Calculated properties

r²SCAN+rVV10 run on Mn2Au2Te (C2/m, No. 12) finished: unit cell volume (Z = 4) = 442.0 Å³
r2SCAN run on Ti8CN7 (Cmmm) finished: unit cell volume (32 atoms) = 307.2 Å³
HSE06 run on K3Ag3Sb2 (R-3m, No. 166) finished: unit cell volume (hexagonal axes) = 769.7 Å³, number of formula units Z = 3
r2SCAN run on YIn3N4 (Pnma, No. 62) finished: unit cell volume (Z = 4) = 523.2 Å³, volume per atom = 16.35 Å³